Simulation summary

Q: What does HSE06 hybrid DFT give for Co6NiAgCu4 [Cm]?
A: The volume of the conventional unit cell is 301.9 Å³ and the number of formula units Z is 2.

Task: estimate the r2SCAN meta-GGA result for TaPd6Ag [P4/mmm].
Answer: volume of the conventional unit cell (8 atoms) 122.8 Å³

Q: What does r2SCANh give for AuHg2BSe2S2 [Pmn2_1]?
A: The volume of the conventional unit cell is 359.4 Å³ and the number of formula units Z is 2.

Q: What does MACE-MPA-0 (machine-learned potential) give for MnFe4Pt3Pd4 [Pmmm] (remark: not the ground state)?
A: The volume of the conventional unit cell is 174.3 Å³, the number of formula units Z is 1 and the volume per atom is 14.53 Å³.

Task: estimate the DFT (PBEsol) result for WC3O8 [C2].
Answer: volume of the conventional unit cell 222.6 Å³ and number of formula units Z 2

Q: What does SCAN+rVV10 give for Rh7Co [Fm-3m] (remark: not the ground state)?
A: The volume of the conventional unit cell (32 atoms) is 424.6 Å³.

Q: What does r2SCAN meta-GGA give for Zn4ZrTiO8 [C2/m]?
A: The volume of the conventional unit cell is 316.7 Å³ and the number of formula units Z is 2.

Q: What does PET-OMAD-S (machine-learned potential) give for AgCuZn2 [Pmm2]?
A: The volume of the conventional unit cell is 55.19 Å³ and the number of atoms in the cell is 4.

Task: estimate the r2SCAN+rVV10 result for Li3ZnInSi2 [Pmm2].
Answer: volume of the conventional unit cell (Z = 1) 114.5 Å³

Task: estimate the r2SCAN meta-GGA result for hcp potassium.
Answer: volume of the conventional unit cell 153.4 Å³, number of atoms in the cell 2 and volume per atom 76.70 Å³

Task: estimate the PBEsol+D3(BJ) result for gallium(II) sulfide [R-3m].
Answer: volume of the conventional unit cell (hexagonal axes) 247.6 Å³, number of atoms in the cell 12 and volume per atom 20.64 Å³

Task: estimate the MACE-MPA-0 (machine-learned potential) result for LuRu2BP [Cmcm].
Answer: volume of the conventional unit cell (20 atoms) 296.0 Å³ and volume per atom 14.80 Å³

Q: What does rigid-ion Morse (force field) give for Ba3SiGe2O9 [R-3m]?
A: The volume of the conventional unit cell (hexagonal axes, 45 atoms) is 582.5 Å³.

Q: What does r2SCAN+D4 give for LiLaP2Se6 [R3]?
A: The volume of the conventional unit cell (hexagonal axes) is 793.8 Å³ and the number of formula units Z is 3.

Q: What does DFT (PBEsol) give for In2AlN2As [Cm]?
A: The volume of the conventional unit cell (24 atoms) is 418.3 Å³.

Q: What does DFT (PBE) give for Y2AlVO7 [Cm]?
A: The volume of the conventional unit cell is 316.9 Å³ and the number of atoms in the cell is 22.

Task: estimate the Stillinger-Weber (force field) result for ordered Cd0.2Hg0.8Te [I-4m2].
Answer: volume of the conventional unit cell 675.0 Å³, number of atoms in the cell 20 and volume per atom 33.75 Å³

Task: estimate the r2SCAN meta-GGA result for Na3Er(PO4)2 [C2/m].
Answer: volume of the conventional unit cell (28 atoms) 344.4 Å³ and volume per atom 12.30 Å³

Task: estimate the DFT (PBEsol) result for NaO3Br [P213].
Answer: volume of the conventional unit cell (Z = 4) 297.1 Å³

Q: What does PET-OMat-S (machine-learned potential) give for silicon [Pm-3m]?
A: The volume of the conventional unit cell (1 atom) is 16.13 Å³.

Task: estimate the DFT (PBEsol) result for CuZn5Ga4 [R-3m].
Answer: volume of the conventional unit cell (hexagonal axes, Z = 3) 452.7 Å³

Task: estimate the r2SCAN meta-GGA result for Sr2RhPd4Sn3 [P-4m2].
Answer: volume of the conventional unit cell (Z = 1) 219.8 Å³ and volume per atom 21.98 Å³

Q: What does r2SCAN+rVV10 give for CdGa2GeN4 [I-42m]?
A: The volume of the conventional unit cell (16 atoms) is 193.6 Å³.

Q: What does r2SCAN+U give for Ca4CoO6 [R-3c]?
A: The volume of the conventional unit cell (hexagonal axes, 66 atoms) is 796.0 Å³.

Q: What does SCAN+rVV10 give for Mg2MnBr6 [P-31m]?
A: The volume of the conventional unit cell (9 atoms) is 239.0 Å³.

Q: What does PET-OMAD-S (machine-learned potential) give for PbGe3Si [Imm2]?
A: The volume of the conventional unit cell is 507.5 Å³, the number of atoms in the cell is 20 and the volume per atom is 25.37 Å³.

Task: estimate the r2SCAN meta-GGA result for ZrGa2 [Cmmm].
Answer: volume of the conventional unit cell 212.6 Å³ and number of formula units Z 4

Q: What does DFT (PBEsol) give for silver gallium selenide [P-4m2]?
A: The volume of the conventional unit cell (Z = 1) is 97.22 Å³.

Q: What does DFT (PBEsol) give for Tl2MnSnS4 [I-42m]?
A: The volume of the conventional unit cell (Z = 2) is 382.2 Å³.

Q: What does CHGNet 0.3.0+D3(BJ) (machine-learned potential) give for titanium dioxide [R-3m]?
A: The volume of the conventional unit cell (hexagonal axes) is 442.3 Å³ and the number of atoms in the cell is 18.

Task: estimate the PET-MAD-S 1.6 (machine-learned potential) result for TiTaNb2C4 [P4mm].
Answer: volume of the conventional unit cell 88.00 Å³, number of atoms in the cell 8 and volume per atom 11.00 Å³

Q: What does r2SCAN+rVV10 give for Cs3Y2BiTe6 [C2/m]?
A: The volume of the conventional unit cell (Z = 2) is 947.5 Å³.